Simulation summary

PBEsol+DMFT at 600 K with a fixed double counting predicts that YFe2Ga (Pmma) has a share of the density of states projected onto magnetic ions at the poorer gap edge in dynamical mean-field theory (0 if there is no gap or a wide band sets it) of 0.00 %.
PBEsol+DMFT at 600 K with a fixed double counting predicts that AgMn8La20C12Sb7 (Fm-3m) (double counting: fixed, bands: pbesol, kelvin: 600) has a share of the density of states projected onto magnetic ions at the poorer gap edge in dynamical mean-field theory (0 if there is no gap or a wide band sets it) of 0.00 %.